Simulation summary

hexagonal AlZnLa3S7 (P6_3, No. 173) was studied in r²SCAN, where its distance to the convex hull equals 7 meV per atom, its atomization energy per atom equals 5.15 eV per atom and its D_calc equals 4.35 g/cm³.

When U2PbSe5 (orthorhombic) is measured, the density is 8.65 g/cm³ (experimental density). monoclinic U2PbSe5 (P2_1/c, No. 14) was studied in r2SCAN+rVV10, where its distance to the convex hull equals 0.0 meV per atom, its atomization energy per atom equals 4.89 eV per atom, its D_calc equals 8.63 g/cm³ and its SOC-corrected formation energy equals -1.283 eV per atom.